orthorhombic RbCoO₂ [P2₁2₁2₁, no. 19]
functional: r²SCAN+U
unit cell volume (16 atoms): 261.4 Å³

alpha-Ge₃N₄
functional: DFT-PBEsol
unit-cell volume (28 atoms): 348.9 Å³

monoclinic Ca₄HoO(BO₃)₃ [Cm, no. 8]
functional: DFT (r2SCAN)
unit-cell volume: 442.8 Å³
number of formula units Z: 2

CsPbI3 [Pm-3m]
functional: DFT (r2SCAN)
unit cell volume (Z = 1): 252.6 Å³